DFT results

PBE run on GdScSb [P4/nmm] finished: conventional cell volume (6 atoms) = 158.4 Å³
r²SCAN+rVV10 run on Y2Bi4O8Te [No. 139] finished: conventional cell volume = 570.9 Å³, number of formula units Z = 2, volume per atom = 19.03 Å³
r²SCAN+rVV10 run on Cs3SnF5 [No. 8] finished: conventional cell volume = 443.0 Å³, number of atoms in the cell = 18
HSE06 run on Ni3(PO4)2 [No. 64] finished: conventional cell volume = 502.8 Å³, number of formula units Z = 4, volume per atom = 9.670 Å³
HSE06 run on ZnCd5S2SeTe3 [No. 8] finished: conventional cell volume = 713.0 Å³, number of atoms in the cell = 24
MACE-MPA-0 (machine-learned potential) run on Ta4GaGeC2 [No. 187] finished: conventional cell volume (Z = 1) = 114.2 Å³
r2SCAN run on Y2IrO5 [No. 2] finished: conventional cell volume = 407.7 Å³, number of atoms in the cell = 32
HSE06 run on Nb2Ni3Co [No. 166] finished: conventional cell volume (hexagonal axes) = 225.9 Å³, number of formula units Z = 3
OFR2 run on BaAgC2 [No. 123] finished: conventional cell volume (4 atoms) = 75.14 Å³
r2SCAN run on NaGd3Ti2Sb2O14 [No. 12] finished: conventional cell volume (44 atoms) = 541.6 Å³
r2SCAN run on Pt2AuCu [No. 99] finished: conventional cell volume (Z = 1) = 59.50 Å³
r2SCAN run on TiSi2O6 [No. 5] finished: conventional cell volume = 257.1 Å³, number of atoms in the cell = 18